1. SrIn2O4 (Pnma), In vacancy, site 4c at 0.07 0.25 0.39: HSE06 zero phonon line (electron capture at charge -2) 1.61 eV, relaxation energy (electron capture at charge -2) 1.09 eV, mean phonon energy (electron capture at charge -2) 47 meV, lower bound on the Huang Rhys factor (electron capture at charge -2) 23.3, classical barrier to nonradiative capture (electron capture at charge -2) 0.06 eV